DFT results

Calculations on Rb2Pu2TiS6 (C2/m) with r2SCAN+rVV10 yield a formation energy of -1.80 eV atom⁻¹.
Calculations on La2CeNpN4 (P2/m) with DFT-r2SCAN yield a formation energy of -1.60 eV atom⁻¹.
Calculations on TeSe2 (P-3m1) with HSE06+D3 yield a formation energy of 0.03 eV atom⁻¹.
With DFT-r2SCAN, we obtain for K2Ag2TeO6 (C2/m) a formation energy of -1.03 eV atom⁻¹.
With r2SCAN+rVV10, we obtain for K4Np3S8 (R-3m) a formation energy of -1.70 eV atom⁻¹.
Calculations on TcOI2 (Immm) with r2SCAN+rVV10 yield a formation energy of -0.69 eV atom⁻¹.
With WC, we obtain for NaPSe2 (R3m) a formation energy of -0.40 eV atom⁻¹.
With DFT-r2SCAN, we obtain for IrPd (Pmmn) a formation energy of 0.08 eV atom⁻¹.
With rVV10, we obtain for CeHI2 (R3m) a formation energy of -1.45 eV atom⁻¹.
With MS2, we obtain for rock salt BaS (Fm-3m) a formation energy of -2.31 eV atom⁻¹. As measured, BaS (Fm-3m) has a formation enthalpy of -463.6 kJ/mol, or -2.402 eV/atom (298.15 K, solution calorimetry and equilibria).
With DFT-r2SCAN, we obtain for ScMoCrMn3 (P63mc) (nonmagnetic calculation) a formation energy of 0.26 eV atom⁻¹.
Calculations on Ni6Ga4AlIn (I4/mmm) with PET-OMat-S (machine-learned potential) yield a formation energy of -0.34 eV atom⁻¹.
With DFT-r2SCAN, we obtain for RuIn2 (P4/mmm) a formation energy of -0.17 eV atom⁻¹.
Calculations on Cs2BaInBi2 (Pmc21) with r2SCAN+rVV10 yield a formation energy of -0.69 eV atom⁻¹.
Calculations on AlGaSe5 (I-4) with DFT-r2SCAN yield a formation energy of -0.56 eV atom⁻¹.
Calculations on LaCuAu11 (C2/m) with DFT-r2SCAN yield a formation energy of -0.26 eV atom⁻¹.
Calculations on Rb3Na2Cl3F2 (I4/mmm) with r2SCAN+rVV10 yield a formation energy of -2.48 eV atom⁻¹.
Calculations on SbS2 (C2/m) (nonmagnetic calculation) with r2SCAN+rVV10 yield a formation energy of -0.23 eV atom⁻¹.
With DFT-r2SCAN, we obtain for Sc3ZrCu2 (P4/mmm) a formation energy of -0.16 eV atom⁻¹.
With AM05, we obtain for InSn7 (I-42m) a formation energy of 0.00 eV atom⁻¹.
With DFT-r2SCAN, we obtain for Ni2B (Pnma) a formation energy of -0.26 eV atom⁻¹. In the lab, Ni2B (tetragonal, I4/mcm) shows a formation enthalpy of -63.8 kJ/mol, or -0.22 eV/atom (298 K).
Calculations on Ba2Sn2Bi (Cmmm) with r2SCAN+rVV10 yield a formation energy of -0.84 eV atom⁻¹.
With DFT-r2SCAN, we obtain for Be2VN3 (Cmc21) a formation energy of -1.08 eV atom⁻¹.
Calculations on Bi2PdHfO6 (P21/c) with r2SCAN+rVV10 yield a formation energy of -1.91 eV atom⁻¹.
With DFT-PBEsol, we obtain for TiNbC (P3m1) (3/3 superlattice) a formation energy of -0.60 eV atom⁻¹.
With r2SCAN+U, we obtain for Ga3TiO6 (Cmcm) a formation energy of -2.43 eV atom⁻¹.
Calculations on CdHg5S5Se (P3m1) with DFT (LDA) (remark: doubtful: it includes the strain energy of another functional's geometry) yield a formation energy of -0.29 eV atom⁻¹.
Calculations on CsNaMg2AsP (Imm2) with MS2 (remark: doubtful: it includes the strain energy of another functional's geometry) yield a formation energy of -0.67 eV atom⁻¹.
With r2SCAN+rVV10, we obtain for SrBiS3 (P212121) a formation energy of -1.25 eV atom⁻¹.
With r2SCAN+U+rVV10, we obtain for YNiO(PO4) (P-1) a formation energy of -2.68 eV atom⁻¹.
With DFT-r2SCAN, we obtain for Mg4La5Y3 (I4/mmm) a formation energy of -0.07 eV atom⁻¹.
Calculations on YbSiTe3 (R-3) with r2SCAN+rVV10 yield a formation energy of -0.77 eV atom⁻¹.